Calculated properties

We ran a learned potential on amorphous gallium-antimony-sulfur (15 at.% Ga, 17 at.% Sb and 68 at.% S) and found that its mass per unit volume is 3.455 g/cm^3 and its total atomic number density is 39.289 atoms/nm³.
When C20H14O4 (P-1) is calculated with r²SCAN+rVV10, the convex hull distance ΔE_hull is 202 meV atom⁻¹, the E_coh is 5.40 eV per atom and the theoretical density is 1.52 g/cm^3.
We ran r2SCAN on a neutral Zn vacancy in MgCd2ZnTe4 (Pmm2) (32-atom cell, from the pure elements) and found that its defect formation enthalpy ΔHf is 2.97 eV.
When HfSe2 monolayer supported on Sb(01-12) is calculated with r²SCAN+rVV10, the work of separation without relaxation is 0.341 J/m2, the height of the monolayer above the substrate surface is 3.50 Å, the contact work function is 4.26 eV and the ΔE_vac on adding the sheet is 0.681 eV.
We ran r2SCAN on YbTlS2 (R-3m) (at 300 K) and found that its frequency at 50% cumulative lattice thermal conductivity for 100 nm grains is 68 1/cm and its frequency at 90% cumulative lattice thermal conductivity for 100 nm grains is 191 1/cm.
When CuScSnS3 (Cmc21) is calculated with r²SCAN shifted to the HSE06 gap, the static index of refraction (electronic only) is 3.02, the high-frequency dielectric constant is 9.14, the index of refraction at 589 nm is 3.49, the Δn (long-wavelength limit) is 0.028, the birefringence (λ = 589 nm) is 0.069 and the absorption threshold for vertical transitions at α = 1 μm⁻¹ is 2.18 eV.
We ran r2SCAN on RhTl3 (P42/mnm) and found that its ΔEf is 0.00 eV per atom.
When the V(Pd)^0 defect in AuPdSc2 (P4/mmm) (32-atom cell, from the pure elements) is calculated with PET-OMat-S (machine-learned potential), the defect formation enthalpy ΔHf is 2.16 eV.
When Pd2SmGe (Pnma) is calculated with r2SCAN, the color coordinate L* is 78, the CIE a* is -2, the colour coordinate b* is 8 and the colour coordinate C* (CIELAB) is 9.
When a-Ga2ZnO4 is calculated with r²SCAN+rVV10 (remark: a learned potential made the glass; this method failed its lab check; its conductivities tend to be low), the AF thermal conductivity at 600 K is 0.931 W m-1 K-1.
We ran r²SCAN+rVV10 on Bi4Pt2Sr3 (C2/m) and found that its 5d-projected electron count per Pt site in the occupied bands is 9.2, its platinum 5d band centre (filled states only, Fermi level at zero) is -3.20 eV, its 6s-projected electron count per Bi site in the occupied bands is 1.8, its bismuth 6s band centre (filled states only, Fermi level at zero) is -11.21 eV, its 6p-projected electron count per Bi site in the occupied bands is 3.9 and its bismuth 6p band centre (filled states only, Fermi level at zero) is -2.76 eV.
When Al2GaPAs2 (Imm2) (-1% biaxial strain in the (100) plane) is calculated with GW (G0W0@PBEsol), the computed energy band gap is 1.93 eV.